1. Li₃OF in Cmcm: r2SCAN meta-GGA unit cell volume 164.0 Å³, number of atoms in the cell 20
2. BaVN2 in P4/nmm: r2SCAN meta-GGA unit cell volume (8 atoms) 121.4 Å³